Computed values

Task: estimate the r²SCAN result for CuNbO<sub>3</sub> (space group R-3c).
Answer: Cu–O nearest-neighbor distance 1.97 angstrom and Nb–O nearest-neighbor distance 2.01 angstrom